Computed values

| Crystal | Symmetry | Theory | Result |
|---|---|---|---|
| chalcopyrite magnesium silicon arsenide | - | G0W0 from r2SCAN (with r2SCAN's spin-orbit coupling added) | calculated lowest direct energy gap at the G0W0 level including spin–orbit interaction 2.08 eV; lowest direct bandgap relative to the fundamental bandgap (one-shot GW with spin-orbit interaction) 0.00 eV |
| kyawthuite (BiSbO4) | C2/c | G0W0 from r2SCAN (with r2SCAN's spin-orbit coupling added) | calculated lowest direct energy gap at the G0W0 level including spin–orbit interaction 4.46 eV; lowest direct bandgap relative to the fundamental bandgap (one-shot GW with spin-orbit interaction) 0.04 eV |
| Ti3Sn7O20 | Cmmm | G0W0 from r2SCAN (with r2SCAN's spin-orbit coupling added) | calculated lowest direct energy gap at the G0W0 level including spin–orbit interaction 3.34 eV |
| SnPO3F (stannous monofluorophosphate) | P2_1/c | G0W0 from r2SCAN (with r2SCAN's spin-orbit coupling added) | calculated lowest direct energy gap at the G0W0 level including spin–orbit interaction 6.05 eV; lowest direct bandgap relative to the fundamental bandgap (one-shot GW with spin-orbit interaction) 0.00 eV |
| La5C2I9 | P-1 | G0W0 from r2SCAN (with r2SCAN's spin-orbit coupling added) | calculated lowest direct energy gap at the G0W0 level including spin–orbit interaction 2.45 eV; lowest direct bandgap relative to the fundamental bandgap (one-shot GW with spin-orbit interaction) 0.02 eV |
| AlSi4C4N | Cmc2_1 | G0W0 from r2SCAN | calculated lowest direct energy gap at the G0W0 level including spin–orbit interaction 4.39 eV; lowest direct bandgap relative to the fundamental bandgap (one-shot GW with spin-orbit interaction) 0.56 eV |